Calculated properties

| Compound | Symmetry | Functional | Remark | Magnetic moment [μB/formula unit] |
|---|---|---|---|---|
| Nb₂Mn₄Si₅ | Ibam | GGA-PBEsol | - | 0.00 |
| Ti₂Pt₂GaAl | P6̄m2 | r²SCAN | - | 0.00 |
| CsAuGe₂Cl₆ | Pa3̄ | r²SCAN | - | 0.00 |
| CoTiW₂S₆ | Cmcm | r2SCAN+rVV10 | - | 0.00 |
| TaRhCoZn | F4̄3m | PBEsol+SOC | other calculations of this phase find no net moment | 0.58 |
| gallium selenide | Pnnm | r2SCAN+rVV10 | - | 0.00 |
| CsLi₂Au₄ | P4/mmm | r²SCAN | - | 0.00 |
| PrRu₄P₁₂ | Im3̄ | vdW-DF-cx | 4f moments left out | 0.00 |